Simulation summary

## Rb₄I₃F [Pm3̄m, No. 221]
r2SCAN+D3(BJ) results
remark: doubtful: it includes the strain energy of another functional's geometry
energy of mixing from RbI and RbF in the Fm-3m structure: 163.7 meV/atom